Calculated properties

tetragonal Al2 As1 P1 (P-4m2, #115) was studied in r²SCAN, where its volume of the unit cell equals 86.53 Å³, its number of formula units Z equals 1 and its volume per atom equals 21.63 Å³.